Calculated properties

Task: estimate the r2SCAN result for intermetallic MgTi$_{2}$Pd$_{8}$ (C2/m, No. 12).
Answer: energy above the ground-state hull 80 meV atom⁻¹, cohesive energy E$_{c}$ 4.55 eV/atom, electronic density of states at the Fermi level N(E$_{F}$) 0.62 per eV per atom, unenhanced Sommerfeld coefficient γ 16.2 mJ/(mol K²) and mass density 9.66 g/cm^3

Task: estimate the r2SCAN+U result for GeMoO2 (P2/c).
Answer: energy above the ground-state hull 210 meV atom⁻¹, electronic density of states at the Fermi level N(E$_{F}$) 0.14 per eV per atom, unenhanced Sommerfeld coefficient γ 1.32 mJ/(mol K²) and mass density 6.15 g/cm^3

Q: What does r2SCAN give for intermetallic YFe$_{2}$Al$_{3}$ (Cmcm, No. 63)?
A: The energy above the ground-state hull is 95 meV atom⁻¹, the cohesive energy E$_{c}$ is 4.35 eV/atom, the electronic density of states at the Fermi level N(E$_{F}$) is 0.37 per eV per atom, the unenhanced Sommerfeld coefficient γ is 5.16 mJ/(mol K²) and the mass density is 4.66 g/cm^3.

Task: estimate the r2SCAN result for intermetallic CrFeNi$_{2}$ (I$\bar{4}$m2, No. 119).
Answer: energy above the ground-state hull 103 meV atom⁻¹, cohesive energy E$_{c}$ 4.35 eV/atom, electronic density of states at the Fermi level N(E$_{F}$) 0.73 per eV per atom, unenhanced Sommerfeld coefficient γ 6.84 mJ/(mol K²) and mass density 8.18 g/cm^3

Task: estimate the r2SCAN result for strontium gold silicide (Sr$_{2}$Au$_{6}$Si) (Fm$\bar{3}$m, No. 225).
Answer: energy above the ground-state hull 67 meV atom⁻¹, cohesive energy E$_{c}$ 3.75 eV/atom, electronic density of states at the Fermi level N(E$_{F}$) 0.33 per eV per atom, unenhanced Sommerfeld coefficient γ 7.11 mJ/(mol K²), mass density 11.8 g/cm^3 and formation energy per atom including spin-orbit coupling -0.543 eV/atom

Task: estimate the r2SCAN result for intermetallic Sc$_{6}$Mn$_{2}$Ga (Immm, No. 71).
Answer: energy above the ground-state hull 66 meV atom⁻¹, cohesive energy E$_{c}$ 3.88 eV/atom, electronic density of states at the Fermi level N(E$_{F}$) 0.87 per eV per atom, unenhanced Sommerfeld coefficient γ 18.45 mJ/(mol K²) and mass density 3.96 g/cm^3

Q: What does r2SCAN give for Mg14TiCu (Amm2)?
A: The energy above the ground-state hull is 80 meV atom⁻¹, the cohesive energy E$_{c}$ is 1.97 eV/atom, the electronic density of states at the Fermi level N(E$_{F}$) is 0.41 per eV per atom, the unenhanced Sommerfeld coefficient γ is 15.5 mJ/(mol K²) and the mass density is 2.22 g/cm^3.

Task: estimate the r2SCAN result for intermetallic Sc$_{3}$Mg$_{3}$PtAu$_{2}$ (P$\bar{6}$2m, No. 189).
Answer: energy above the ground-state hull 22 meV atom⁻¹, cohesive energy E$_{c}$ 4.04 eV/atom, electronic density of states at the Fermi level N(E$_{F}$) 0.77 per eV per atom, unenhanced Sommerfeld coefficient γ 16.38 mJ/(mol K²), mass density 7.44 g/cm^3 and formation energy per atom including spin-orbit coupling -0.759 eV/atom